Simulation summary

crystal	space group	functional	result
B2 MgAg	#221	DFT-LDA	conventional cell volume 33.76 Å³; number of formula units Z 1; volume per atom 16.88 Å³
orthorhombic SnSe	#62	DFT-LDA	cell volume V 205.2 Å³; number of atoms in the cell 8
Aurivillius-phase Bi$_{2}$W$_{2}$O$_{9}$	#60	DFT (r2SCAN)	unit cell volume 707.2 Å³; number of formula units Z 4
wurtzite CdS	-	PET-OMat-S+D3(BJ) (machine-learned potential)	cell volume V 100.9 Å³; number of formula units Z 2